Simulation summary

- TiCuBe2 (R-3m): r2SCAN cell volume (hexagonal axes) 401.8 Å³, number of formula units Z 9
- Ti2SrBaO6 (Fm-3m): r2SCAN+rVV10 unit-cell volume (40 atoms) 490.0 Å³
- LaTaO4 (C2/c): PBEsol unit cell volume (24 atoms) 324.7 Å³
- YTi2TaO8 (I-4m2): MACE-MPA-0 (machine-learned potential) unit-cell volume 305.7 Å³, number of formula units Z 2
- PbZnSnSe4 (I-4): PET-OMAD-S (machine-learned potential) unit-cell volume (Z = 2) 421.4 Å³
- Cr5Te6 (P-31m): r2SCAN unit cell volume 270.3 Å³, number of atoms in the cell 11
- W3NbS7Se (P3m1): GFN1-xTB (tight binding) cell volume V 205.5 Å³, number of formula units Z 1
- OsLuB2 (Pnma): r2SCAN cell volume (Z = 4) 190.4 Å³, volume per atom 11.90 Å³
- chalcopyrite GaCuSe2: r2SCAN+rVV10 unit cell volume (16 atoms) 344.3 Å³, volume per atom 21.52 Å³
- Nb12Ti2Ta (I4/m): HSE06 unit cell volume (30 atoms) 532.0 Å³, volume per atom 17.73 Å³
- Ag(XeF2)2(PF6) (I4/mcm): r2SCAN+rVV10 volume of the conventional unit cell (56 atoms) 854.6 Å³
- Cu4Au5 (I4/mmm): r2SCAN volume of the conventional unit cell (18 atoms) 269.6 Å³